We ran LAK on the ruthenium palladium nickel germanide RuPd2NiGe2 [#115] and found that its unit cell volume is 91.81 Å³, its number of formula units Z is 1 and its volume per atom is 15.30 Å³.

We ran BLYP on the manganese phosphide Mn2P [#140] and found that its unit cell volume (Z = 4) is 138.5 Å³.

When InGeAsO6 [P321] is calculated with r2SCAN+rVV10, the unit cell volume is 276.2 Å³ and the number of atoms in the cell is 27.

When Sc3FeCo8 [R3m] is calculated with r²SCAN, the unit cell volume (hexagonal axes) is 473.0 Å³ and the number of atoms in the cell is 36.

We ran r²SCAN on Mn4FeCo3Al4 intermetallic [#107] (remark: doubtful: it relaxed to a cell whose proportions differ from the given one's by over 8%) and found that its cell volume V is 300.6 Å³ and its number of atoms in the cell is 24.

We ran SevenNet-0 (machine-learned potential) on the magnesium zinc cadmium oxide MgZn2Cd3O6 [#8] and found that its cell volume V is 348.7 Å³ and its number of atoms in the cell is 24.

We ran PET-OMat-S (machine-learned potential) on the lead cadmium mercury selenide PbCd2HgSe4 [#40] and found that its cell volume V (32 atoms) is 1045 Å³.

When the cesium rhenium bromide CsReBr4 [#61] is calculated with r2SCAN+rVV10, the unit-cell volume (Z = 8) is 1620 Å³.

We ran PBEsol+D3 on Sn4Pb [P-3m1] and found that its unit cell volume (Z = 1) is 132.4 Å³.

When the strontium iron oxide SrFe3O4 [#167] is calculated with PBE+U, the volume of the conventional unit cell (hexagonal axes) is 618.7 Å³, the number of atoms in the cell is 48 and the volume per atom is 12.89 Å³.

When the cesium zinc bismuth arsenide CsZn4BiAs2 [#123] is calculated with mBEEF, the volume of the unit cell (8 atoms) is 203.1 Å³ and the volume per atom is 25.38 Å³.

We ran r²SCAN on the lithium magnesium vanadium oxide LiMgVO4 [#63] and found that its volume of the conventional unit cell is 299.6 Å³ and its number of atoms in the cell is 28.

We ran r²SCAN on the silver mercury indium selenide AgHg2InSe4 [#5] and found that its volume of the unit cell (16 atoms) is 461.9 Å³.

We ran r2SCAN+rVV10 on BiSeI [#12] and found that its conventional cell volume (12 atoms) is 430.4 Å³.

We ran r²SCAN on Y3ScO6 [Cmc21] and found that its unit-cell volume is 540.3 Å³, its number of atoms in the cell is 40 and its volume per atom is 13.51 Å³.

We ran r2SCAN+D3(BJ) on the indium gallium aluminum telluride In3GaAl2Te6 [#8] and found that its cell volume V is 802.1 Å³, its number of formula units Z is 2 and its volume per atom is 33.42 Å³.

When Ti3Nb3Pt2 intermetallic [#25] is calculated with PBEsol, the unit-cell volume (Z = 1) is 129.6 Å³.

When ZrAu2Al [Fm-3m] is calculated with AM05, the cell volume V is 282.8 Å³ and the number of formula units Z is 4.

We ran PBEsol on the magnesium cadmium zinc selenide Mg2CdZnSe4 [#121] and found that its unit cell volume is 408.8 Å³ and its number of formula units Z is 2.

We ran PET-OMat (a learned potential that was trained on PBE), at its own relaxed structure and not DFT's on FeB-type HfSi and found that its volume of the conventional unit cell (8 atoms) is 137.4 Å³.

When SrPdCd4 intermetallic [#187] is calculated with PET-OMat-S (machine-learned potential), the unit-cell volume is 146.3 Å³ and the number of atoms in the cell is 6.

We ran MACE-MPA-0 (machine-learned potential) on Mg4Ga2O7 [P63/mmc] and found that its volume of the unit cell is 303.7 Å³ and its number of atoms in the cell is 26.

When MgCoZn11 [C2/m] is calculated with r²SCAN, the cell volume V is 376.5 Å³ and the number of formula units Z is 2.

We ran PBE+D3 on CuIn intermetallic [#221] and found that its cell volume V is 34.60 Å³ and its number of atoms in the cell is 2.

We ran r2SCAN+rVV10 on the thallium plutonium iodide TlPu2I6 [#162] and found that its unit cell volume (9 atoms) is 409.4 Å³.

We ran PET-OMAD-S+D3(BJ) (machine-learned potential) on ordered Mg0.25Zn0.75S0.75Se0.25 [#8] and found that its unit cell volume is 323.0 Å³ and its number of atoms in the cell is 16.

When the magnesium lead tin selenide MgPb2SnSe4 [#10] is calculated with BLYP, the unit cell volume (8 atoms) is 232.5 Å³.

We ran MS-PBEl on the aluminum indium chromium oxide AlInCr2O8 [#164] and found that its cell volume V is 185.3 Å³, its number of formula units Z is 1 and its volume per atom is 15.44 Å³.

When WOSCl2 [#44] is calculated with r2SCAN+rVV10, the unit cell volume is 235.0 Å³ and the number of formula units Z is 2.

We ran LDA on ordered In0.5AlGa0.5S3 [#146] and found that its volume of the unit cell (hexagonal axes) is 541.1 Å³ and its number of atoms in the cell is 30.

We ran PBE on the barium ruthenium tantalum oxide Ba2RuTaO6 [#225] and found that its volume of the conventional unit cell is 542.8 Å³ and its number of atoms in the cell is 40.

When Na2(BF4)(BH4) [#111] is calculated with r²SCAN, the cell volume is 131.2 Å³, the number of atoms in the cell is 12 and the volume per atom is 10.93 Å³.